Calculated properties

NiNbTaP [P21/m] was studied in r2SCAN meta-GGA, where its unscreened Drude plasma energy equals 3.47 eV, its minimum unscreened ħω_p over polarizations equals 2.77 eV, its lowest plasmon excitation energy equals 20.63 eV, its solar energy absorption of an opaque layer equals 46 %, its visible light transmittance of a 10 nm film equals 21 % and its spectral width of the indefinite-permittivity range equals 0.00 eV.
LaNiPtSb2 [P4/nmm] was studied in r2SCAN meta-GGA, where its unscreened Drude plasma energy equals 3.94 eV, its minimum unscreened ħω_p over polarizations equals 3.31 eV, its lowest plasmon excitation energy equals 14.61 eV, its −ε1/ε2 at 633 nm equals 0.08, its solar energy absorption of an opaque layer equals 45 % and its visible light transmittance of a 10 nm film equals 30 %.
Within r2SCAN+rVV10, GaHg2Br [P21/m] is found to have an unscreened Drude plasma energy of 3.19 eV, a minimum unscreened ħω_p over polarizations of 1.72 eV, a lowest plasmon excitation energy of 1.10 eV, an above-plasmon transparency window width of 0.30 eV, a solar energy absorption of an opaque layer of 56 % and a visible light transmittance of a 10 nm film of 20 %.
Sc4AuS2 [Cmcm] was studied in r2SCAN meta-GGA, where its unscreened Drude plasma energy equals 2.51 eV, its minimum unscreened ħω_p over polarizations equals 1.65 eV, its lowest plasmon excitation energy equals 12.91 eV, its −ε1/ε2 at 633 nm equals 0.10, its solar energy absorption of an opaque layer equals 49 % and its visible light transmittance of a 10 nm film equals 41 %.
Cu8Ni4Ca [I4/mmm] was studied in r2SCAN meta-GGA, where its unscreened Drude plasma energy equals 4.31 eV, its minimum unscreened ħω_p over polarizations equals 4.20 eV, its lowest plasmon excitation energy equals 8.12 eV, its −ε1/ε2 at 633 nm equals 0.33, its solar energy absorption of an opaque layer equals 35 % and its visible light transmittance of a 10 nm film equals 26 %.
SnMoTi2 [Cmcm] was studied in r2SCAN meta-GGA, where its unscreened Drude plasma energy equals 2.08 eV, its minimum unscreened ħω_p over polarizations equals 1.84 eV, its lowest plasmon excitation energy equals 17.17 eV, its solar energy absorption of an opaque layer equals 45 %, its visible light transmittance of a 10 nm film equals 17 % and its spectral width of the indefinite-permittivity range equals 0.00 eV.
Within r2SCAN meta-GGA, Ga3Ba2Si [P-6m2] is found to have an unscreened Drude plasma energy of 3.21 eV, a minimum unscreened ħω_p over polarizations of 1.20 eV, a lowest plasmon excitation energy of 11.04 eV, a solar energy absorption of an opaque layer of 56 %, a visible light transmittance of a 10 nm film of 34 % and a spectral width of the indefinite-permittivity range of 0.00 eV.
Nb12In3Si [Pmmm] was studied in r2SCAN meta-GGA, where its unscreened Drude plasma energy equals 3.06 eV, its minimum unscreened ħω_p over polarizations equals 2.88 eV, its lowest plasmon excitation energy equals 18.92 eV, its −ε1/ε2 at 633 nm equals 0.01, its solar energy absorption of an opaque layer equals 38 % and its visible light transmittance of a 10 nm film equals 19 %.